DFT results

| formula | space group | expt. | functional | result |
|---|---|---|---|---|
| Ba5Al5Bi intermetallic | No. 187 | - | r2SCAN | shear modulus 21.1 GPa; Young's modulus 51.5 GPa; Poisson ratio 0.22; density 4.75 g/cm³; hydrostatic bulk modulus 30.9 GPa; universal anisotropy index 0.13 |
| YAgTeSe | No. 35 | - | r²SCAN+rVV10 | shear modulus 24.9 GPa; Young's modulus 64.7 GPa; Poisson ratio 0.30; density 6.30 g/cm³; hydrostatic bulk modulus 53.6 GPa; universal anisotropy index 0.51 |
| YCo3Ni2 intermetallic | No. 191 | - | r2SCAN | shear modulus 43 GPa; Young's modulus 116 GPa |
| Y5Co2Au intermetallic | No. 140 | - | r2SCAN | shear modulus 11 GPa; Young's modulus 31 GPa |
| barium yttrium aluminum oxide Ba2YAlO5 | No. 14 | - | r2SCAN | shear modulus 51.2 GPa; Young's modulus 128 GPa; Poisson ratio 0.25; density 5.40 g/cm³; hydrostatic bulk modulus 78.2 GPa; universal anisotropy index 0.73 |
| CaB2C14 | Pm | - | r2SCAN | shear modulus 91 GPa; Young's modulus 220 GPa |
| Sr2AuIn6 intermetallic | No. 164 | - | r2SCAN | shear modulus 15.6 GPa; Young's modulus 42.1 GPa; Poisson ratio 0.35; density 7.26 g/cm³; hydrostatic bulk modulus 46.4 GPa; universal anisotropy index 0.22 |
| ThCr2Si2-type KNi2Se2 | I4/mmm | - | r2SCAN | shear modulus 25 GPa; Young's modulus 64 GPa |
| SiP2O7 | No. 14 | density = 3.046 g/cm³ (AIII, monoclinic, single crystal, X-ray density, X-ray diffraction) | r2SCAN | shear modulus 123 GPa; Young's modulus 302 GPa; Poisson ratio 0.23; density 3.56 g/cm³; hydrostatic bulk modulus 185 GPa; universal anisotropy index 0.21 |
| W3O7F | No. 65 | - | r²SCAN+U | shear modulus 131 GPa; Young's modulus 337 GPa; Poisson ratio 0.29; density 8.79 g/cm³; hydrostatic bulk modulus 262 GPa; universal anisotropy index 2.4 |
| RbAu | Pm-3m | density = 6.78 g/cm³ (CsCl type) | r2SCAN | shear modulus 9.2 GPa; Young's modulus 23.1 GPa; Poisson ratio 0.26; density 6.81 g/cm³; hydrostatic bulk modulus 16.0 GPa; universal anisotropy index 0.17 |
| CaLa8Ir4 intermetallic | No. 12 | - | r2SCAN | shear modulus 13.6 GPa; Young's modulus 36.0 GPa; Poisson ratio 0.33; density 6.97 g/cm³; hydrostatic bulk modulus 33.0 GPa; universal anisotropy index 0.69 |